PET-OMat-S (machine-learned potential) run on antifluorite Mg2C finished: mean atomic volume = 14 A^3/atom
r2SCAN+rVV10 run on sillenite Bi12GeO20(100)/tetragonal Zr3GeO8(001) stack finished: work of separation per unit area = 1.16 J m-2, shortest distance across the interface = 2.10 Å, interfacial dipole = -1.26 eV
r2SCAN meta-GGA run on Mg4P6N12Te (I-43m, no. 217) finished: E_form = -1.0 eV/atom
r2SCAN+rVV10 run on ZnGaSb2 (I-42d, no. 122) finished: absorptive part of the interband relative permittivity at 0.5 eV = 15, absorptive part of the interband relative permittivity at 0.75 eV = 8.7, absorptive part of the interband relative permittivity at 1 eV = 12, absorptive part of the interband relative permittivity at 1.25 eV = 8.4, absorptive part of the interband relative permittivity at 1.5 eV = 5.1, absorptive part of the interband relative permittivity at 2 eV = 1.9
r2SCAN and HSE06 run on CaAgF4 (I4/mcm, no. 140) finished: static dielectric constant κ = 7
r2SCAN meta-GGA run on ZrNi2Si2 (I4/mmm, no. 139), interstitial He atom finished: E_bind (single He interstitial) = -3.62 eV, V(host + one He atom) − V(host) = 8.0 Å3, change in total cell magnetisation on addition of one helium atom = 0.00 μ_B
r2SCAN+rVV10 run on In3AlSb4 (P3m1, no. 156), (11-20) facet, 11.3 Å thick film finished: conduction band minimum below the vacuum level = 3.8 eV
HSEsol run on Mn3Ta2O8 (I4_1/a, no. 88) finished: theoretical Eg (direct) = 3.73 eV
DFT (PBEsol) run on TiSn3S6Se2 (R-3m) (remark: without LO-TO splitting) finished: maximum zone-center phonon frequency (no LO-TO splitting) = 322 cm⁻¹
MGGAC run on TiPtAuCu (I-4m2, no. 119), (1 0 0) facet, 9.7 Å thick film finished: DOS within ~0.2 eV of EF = 0.742 states/eV per atom
r2SCAN meta-GGA run on NaClO3 (P2_13, no. 198) (remark: signs depend on the cell's orientation) finished: SHG coefficient d14 = -0.31 pm/V
r2SCAN meta-GGA run on Ta3Ge (I-4, no. 82), neutral Ta monovacancy, Wyckoff position 8g (0.02, 0.14, 0.24), Ta-rich limit finished: defect formation enthalpy ΔHf = 2.2 eV
r2SCAN+rVV10 run on Rb3Tl3CaCl8 (R-3m, no. 166) finished: ΔE(VB1–VB2) = 0.00 eV
r2SCAN meta-GGA run on SrP8N14 (Cmcm, no. 63) finished: wavenumber of the most intense Raman band = 266 cm⁻¹, area fraction of the most intense Raman line in per cent = 15, absolute Raman scattering efficiency of the strongest line = 58 ×10⁻⁹ per cm per sr, Raman scattering efficiency dS/dΩ summed over all modes = 380 ×10⁻⁹ per cm per sr, mean ε∞ = 3.89
r2SCAN + SOC run on BaZn2P2 (I4/mmm, no. 139), valence-band holes (remark: The undoped crystal's own electrons and holes change the coefficient by 10 μV/K or more up to 10¹⁸ per cm³ at 300 K, up to 10¹⁹ at 600 K and up to 10²⁰ at 900 K, and the second set's often at heavier doping and lower temperature too. Those values, of which some even have their sign reversed, hang on the gap, and on giving electrons and holes the same relaxation time. r2SCAN usually makes a gap too narrow. HSE06 gives these bands a gap of 0.53 eV) finished: thermoelectric power at 300 K and a carrier density of 1e+18 cm⁻³ = 191 μV K⁻¹, thermoelectric power at 300 K and a carrier density of 1e+19 cm⁻³ = 208 μV K⁻¹, thermoelectric power at 300 K and a carrier density of 1e+20 cm⁻³ = 77 μV K⁻¹, thermoelectric power at 300 K and a carrier density of 1e+21 cm⁻³ = 51 μV K⁻¹
r2SCAN meta-GGA run on KAu4Sn6 (Fddd) finished: bulk elastic modulus = 63 GPa
r2SCAN+rVV10 run on La4ScSb5 (I4/mmm, no. 139) finished: mean atomic volume = 33 A^3/atom
r2SCAN meta-GGA run on WFePt2 (Pmmm, no. 47) finished: main component Vzz of the EFG tensor at Fe = -6.20 ×10²¹ V/m², EFG asymmetry parameter η at the Fe site = 0.70
r2SCAN meta-GGA run on CaPd6Bi2 (P-3m1, no. 164) finished: magnitude of the Bi quadrupole coupling constant = 60.1 MHz, highest NQR transition frequency for Bi = 10.0 MHz
r2SCAN meta-GGA run on Nb2Co2GaBi (I-42d, no. 122), calculated at 300 K finished: lattice thermal conductivity κL in the a direction = 14 W/m·K, κph ∥ b = 14 W/m·K, lattice thermal conductivity along the c axis = 9.8 W/m·K
r2SCAN+U run on CoGeTeO6 (P-31c, no. 163) finished: rms displacement of Co along c at 298 K = 0.076 Å, rms displacement of Co perpendicular to c at 298 K = 0.071 Å, rms displacement of Ge along c at 298 K = 0.069 Å, rms displacement of Ge perpendicular to c at 298 K = 0.054 Å, rms displacement of Te along c at 298 K = 0.062 Å, rms displacement of Te perpendicular to c at 298 K = 0.050 Å
DD-RSH-CAM run on Cs3PS3 (R3m, no. 160), under uniaxial strain of +0.75% in the [1-100] direction finished: theoretical band gap Eg = 4.3 eV
HSE06 + SOC run on HgZnSe2 (I-42d, no. 122), valence-band holes finished: maximum S²σ/τ at 300 K = 6.5 ×10¹⁰ W/(m K² s), maximum S²σ/τ at 600 K = 24 ×10¹⁰ W/(m K² s), maximum S²σ/τ at 900 K = 49 ×10¹⁰ W/(m K² s)
r2SCAN meta-GGA run on TaV2Mo2 (R-3m, no. 166) finished: theoretical band-gap energy (incl. SOC) = 0.00 eV
r2SCAN meta-GGA run on Nb5TiCN5 (P3m1, no. 156) finished: mean atomic volume = 11 A^3/atom
r2SCAN meta-GGA run on YCr4Al8 (I4/mmm, no. 139), (1 0 0) facet, outermost layer Al, subsurface Al and 4 Cr finished: electron work function = 4.6 eV
EAM (force field) run on ZrAuAl (Imma) finished: bulk elastic modulus = 124 GPa
r2SCAN meta-GGA run on Ti2Zn5Ge (Pbam, no. 55) finished: Drude plasma frequency = 3.88 eV, RMS Fermi velocity = 4.58 ×10⁵ m/s, ρ·λ = 17.2 ×10⁻¹⁶ Ω m², lowest Drude plasma frequency = 3.49 eV, ħω_p (max) = 4.43 eV, best-axis ρλ = 13.3 ×10⁻¹⁶ Ω m²
DFT-LDA run on CaHSBr (P63mc), (11-20) surface, 10.8 Å film (remark: doubtful: it includes the strain energy of another functional's geometry) finished: surface energy σ = 0.4 J m-2
r2SCAN meta-GGA run on Lu3O4Br (Cmcm, no. 63) finished: bulk elastic modulus = 123 GPa
r2SCAN meta-GGA run on ScNi2Ga in contact with 4H-SiC(000-1) finished: interfacial energy = 1.02 J m-2
LDA (VWN) run on HoFe3Zn2 (P6/mmm, no. 191) finished: magnetic moment = 1.5 μB/atom